Computed values

Compound; Space group; Case; Method; Result
AsS; Pbcn; interstitial H, in the growth that favours it most; r²SCAN+rVV10 with HSE06 band edges; formation energy with Fermi level in mid gap 1.27 eV
In3Al2P2Sb3; R3m; -; r²SCAN; "lattice constant a 4.331 Å; lattice constant c 53.47 Å; density 4.735 g/cm³; mean distance to the nearest neighbour 2.619 Å"
stannite-type CuZn2GaS4; -; conduction-band electrons; HSE06 + SOC; "Seebeck coefficient at 300 K (doping 1e+18 per cm³) -290 μV/K; Seebeck coefficient at 300 K (doping 1e+19 per cm³) -118 μV/K; Seebeck coefficient at 300 K (doping 1e+20 per cm³) -31 μV/K"
CdZn4Se4S; Imm2; -; r²SCAN; lattice thermal conductivity in its best direction at 300 K by the Boltzmann equation in r2SCAN 11.05 W/(m K)
CaPu3Br8; R-3m; -; r²SCAN+rVV10; "magnetisation 0.52 T; spin polarisation at Fermi level 100 %"
KNH2SO3; Pbcm; -; r²SCAN; "mean Bader basin volume (K) 19.9 Å³; mean Bader basin volume (N) 15.8 Å³; mean Bader basin volume (H) 3.2 Å³; mean Bader basin volume (S) 4.0 Å³; mean Bader basin volume (O) 18.1 Å³"
WMnPd6; P4/mmm; -; r²SCAN; "plasma frequency 2.68 eV; rms Fermi velocity 3.65 ×10⁵ m/s; resistivity times mean free path 29.2 ×10⁻¹⁶ Ω m²; lowest plasma frequency 1.84 eV; highest plasma frequency 3.01 eV; resistivity times mean free path along best axis 22.9 ×10⁻¹⁶ Ω m²"
Hf4ZrS4Se6; Cm; -; HSE06+D3(BJ); "calculated smallest direct gap 1.388 eV; hole mass (harmonic mean over directions) 0.291 m_e"
Cs2Mo3O10; C2/c; -; r²SCAN shifted to the HSE06 gap; "refractive index at 589 nm (at 16° from a) 1.90; refractive index at 589 nm (along b) 1.92; refractive index at 589 nm (at 23° from c) 1.95"
Y5Br8; C2/m; -; r²SCAN+rVV10; "interband ε2 (0.5 eV) 4.0; interband ε2 (0.75 eV) 0.51; interband ε2 (1 eV) 1.4; interband ε2 (1.25 eV) 4.0; interband ε2 (1.5 eV) 2.1; interband ε2 (2 eV) 7.7"
LaYZnGa; F-43m; -; r²SCAN; volume 24.8 Å³/atom
Ba2CoRhGa6; R-3m; -; r²SCAN; "nearest neighbours (Co–Ga) 2.35 Å; nearest neighbours (Rh–Ga) 2.52 Å; nearest neighbours (Ba–Ga) 3.44 Å"
Y6Co2In; Immm; -; r²SCAN; "states at the Fermi level per eV per atom of its element (Y 4d) 0.61; states at the Fermi level per eV per atom of its element (Co 3d) 0.56; states at the Fermi level per eV per atom of its element (In 5s) 0.023; states at the Fermi level per eV per atom of its element (In 5p) 0.27"
YPtCuGe2; I-4m2; -; r²SCAN; "electrons per atom (filled shells, Y 4d) 2.1; band centre from the Fermi level (filled shells, Y 4d) -2.67 eV; electrons per atom (filled shells, Pt 5d) 9.0; band centre from the Fermi level (filled shells, Pt 5d) -3.91 eV; electrons per atom (filled shells, Cu 3d) 9.7; band centre from the Fermi level (filled shells, Cu 3d) -3.32 eV"
Y3HfN4; Cmmm; -; r²SCAN; bulk modulus 196 GPa
Li2V2Se3S; P3m1; -; CAM-B3LYP; calculated band gap 2.74 eV